Formula & Symmetry & Theory & Remark & Total magnetic moment [μB/formula unit] \\
\hline
VSiC2 & P3m1 & RPBE & - & 0.27 \\
RuAu5 & Cmmm & HSE06 & doubtful: the cell isn't fully relaxed; another spin order may be lower & 2.40 \\
LaNiO3 & I4/mcm & r²SCAN+U & - & 1.0 \\
CsRbCo2Cl8 & P-1 & r²SCAN+U+rVV10 & - & 0.00 \\
Na2CeMnO4 & I-4m2 & r²SCAN+U & - & 0.00 \\
CsKCoF6 & F-43m & r²SCAN & - & 0.00 \\
Bi4Cu3V2O14 & P-1 & r²SCAN+U & - & 0.00 \\
AcNbO4 & Cmc21 & PBE0 & - & 0.00 \\
GdZn & Pm-3m & PBEsol & - & 7.48 \\
FeCrTeO6 & P42nm & r²SCAN+U & - & 2.00 \\
BaTcBr6 & C2/m & r²SCAN+rVV10 & - & 0.00 \\
K2HfO3 & Cmc21 & r²SCAN0 & - & 0.00 \\
V2CdCl6 & C2/m & LDA & not the ground state & 6.00 \\
Cs3SnF5 & I4cm & r²SCAN & - & 0.00 \\
BeB2N2 & P3m1 & r²SCAN & - & 0.00 \\
Tl2PbAuBr6 & P-1 & r²SCAN+rVV10 & - & 0.00 \\